Simulation summary

La2Pd2Sn (Immm) | r2SCAN+rVV10+SOC | volume: 24.1 Å³/atom
MgZrSe3 (Fddd) | r2SCAN+rVV10 | mass density: 4.86 g/cc | energy above the convex hull of competing phases: 43 meV atom⁻¹ | cohesive energy per atom: 4.67 eV atom⁻¹
CoNi2 (I4/mmm) | r2SCAN meta-GGA | saturation magnetization: 1.20 T | spin polarization at the Fermi level: -64 %
Mg2InSbN4 (Pmn21), Li substitutional on Mg | r2SCAN with HSE06 band edges (remark: further charges may be stable) | ZPL position for electron capture by a center of charge 0: 1.37 eV | structural relaxation energy after a defect of charge 0 captures an electron: 0.51 eV | average phonon energy for electron capture in charge state 0: 54 meV | lower-bound Huang-Rhys factor for capture of an electron by the defect with charge 0: 9.5 | configuration-coordinate crossing-point barrier for electron capture by the 0 charge state: 0.36 eV | emission peak energy for radiative electron capture in charge state 0: 0.86 eV
BaZrO3 (100) grown on BiSe2 (100) | r2SCAN+rVV10 | W_sep: 0.814 J/m² | minimum distance across the interface d_min: 2.40 Å | interface dipole potential: -0.932 eV
KCu2SnF8 (P-1) | r2SCAN meta-GGA | density of states at the Fermi level with spin-orbit coupling: 0.35 per eV per atom
HfPd2Zn (Pmmn) | r2SCAN meta-GGA | ħω_p (intraband, unscreened): 4.47 eV | smallest principal Drude plasma energy ħω_p: 4.17 eV | lowest plasmon energy: 11.72 eV | solar absorptance α_s (opaque): 45 % | T_lum (film thickness 10 nm): 25 % | width of the hyperbolic frequency range: 0.00 eV
Pa3Sb (Pm-3m) | r2SCAN meta-GGA | mass density: 13.96 g/cc | energy above the convex hull of competing phases: -15 meV atom⁻¹ | cohesive energy per atom: 5.81 eV atom⁻¹ | density of states at the Fermi energy: 1.51 per eV per atom
VZn5Ag2 (I4/mmm), in the unit cell of VAu5Ag2 | GGA-PBEsol | magnetic moment: 0.11 μB per atom
NaBa3Sm3Si6O20 (Ama2) | r2SCAN meta-GGA | average Bader volume of Na: 9.7 Å^3 | average Bader volume of Ba: 24.9 Å^3 | average Bader volume of Sm: 15.3 Å^3 | average Bader volume of Si: 2.8 Å^3 | average Bader volume of O: 16.9 Å^3
Cu2CdSnTe3Se (Cm) | r2SCAN+rVV10 | Cu root mean square displacement (1D RMSD) at 0 K: 0.054 Å | Cd root mean square displacement (1D RMSD) at 0 K: 0.047 Å | Sn root mean square displacement (1D RMSD) at 0 K: 0.040 Å | Te root mean square displacement (1D RMSD) at 0 K: 0.041 Å | Se root mean square displacement (1D RMSD) at 0 K: 0.045 Å
Cr7Ge (C2/m) | r2SCAN meta-GGA | highest magnetic moment on any atom: 2.76 μ_B